Q: What does HSE06+D3 give for orthorhombic C2Cl4N3P [Cmcm]?
A: The cell volume is 821.9 Å³ and the number of atoms in the cell is 40.

Q: What does DFT (PBEsol) give for cubic Ag2Se [Fm-3m]?
A: The cell volume is 249.8 Å³, the number of atoms in the cell is 12 and the volume per atom is 20.81 Å³.

Q: What does DFT (PBEsol) give for Co4Pt3 [Imm2]?
A: The cell volume (Z = 2) is 176.5 Å³.

Q: What does DFT (PBEsol) give for trigonal FeCoPt [P3m1]?
A: The cell volume (Z = 1) is 37.74 Å³.

Q: What does MACE-MPA-0 (machine-learned potential) give for monoclinic ScPt2Si2 [C2/m]?
A: The cell volume (10 atoms) is 167.9 Å³.

Task: estimate the DFT (r2SCAN) result for UNiAs2 [P4/nmm].
Answer: cell volume 146.2 Å³ and number of formula units Z 2

Q: What does DFT (r2SCAN) give for cubic AgCu [Pm-3m]?
A: The cell volume is 28.76 Å³ and the number of formula units Z is 1.

Task: estimate the DFT (r2SCAN) result for cubic HfCrZn4 [F-43m].
Answer: cell volume 357.4 Å³ and number of formula units Z 4

Q: What does DFT (r2SCAN) give for Ca2GeP2 [Cmc21]?
A: The cell volume is 449.8 Å³ and the number of atoms in the cell is 20.

Task: estimate the DFT (r2SCAN) result for SrCrMoO7 [Aem2].
Answer: cell volume (Z = 4) 676.0 Å³ and volume per atom 16.90 Å³

Q: What does r2SCAN+rVV10 give for Ta2NbB4S2 [P3m1]?
A: The cell volume is 110.6 Å³ and the number of atoms in the cell is 9.

Q: What does DFT (r2SCAN) give for KGaTe [Imma]?
A: The cell volume is 394.1 Å³ and the number of atoms in the cell is 12.

Q: What does RPBE give for Co [Fm-3m]?
A: The cell volume (4 atoms) is 44.95 Å³.

Task: estimate the r2SCAN+rVV10 result for orthorhombic PdNiSi2 [Pmn21].
Answer: cell volume (8 atoms) 106.5 Å³ and volume per atom 13.31 Å³

Q: What does PBE0 give for Ba8Sr7Y9Al8O39N [Pm]?
A: The cell volume is 1013 Å³ and the number of formula units Z is 1.

Q: What does MACE-MPA-0+D3(BJ) (machine-learned potential) give for monoclinic ordered Mg0.5Cd0.25Zn0.25O [Cm]?
A: The cell volume is 207.6 Å³ and the number of atoms in the cell is 16.

Q: What does DFT (r2SCAN) give for Mn2Al [I4/mmm]?
A: The cell volume is 67.74 Å³ and the number of formula units Z is 2.

Task: estimate the DFT (r2SCAN) result for hexagonal BaLuO(BO3) [P-6].
Answer: cell volume 100.5 Å³, number of atoms in the cell 7 and volume per atom 14.35 Å³

Task: estimate the DFT (PBEsol) result for cubic Ba2FeTaO6 [Fm-3m].
Answer: cell volume (40 atoms) 526.3 Å³

Q: What does DFT (r2SCAN) give for cubic RhCoAl2 [Fm-3m]?
A: The cell volume (Z = 4) is 198.7 Å³ and the volume per atom is 12.42 Å³.

Q: What does r2SCAN+rVV10 give for monoclinic BiIn3Te6 [P21/m]?
A: The cell volume is 732.2 Å³, the number of atoms in the cell is 20 and the volume per atom is 36.61 Å³.

Task: estimate the MACE-MPA-0 (machine-learned potential) result for CdHg4S4Te [R3m].
Answer: cell volume (hexagonal axes) 865.1 Å³ and number of atoms in the cell 30

Task: estimate the DFT (r2SCAN) result for MgPd5Sb [P4/mmm].
Answer: cell volume (7 atoms) 117.9 Å³ and volume per atom 16.84 Å³

Q: What does DFT (r2SCAN) give for tetragonal Th2AsO2I [P4mm]?
A: The cell volume (Z = 1) is 137.4 Å³ and the volume per atom is 22.90 Å³.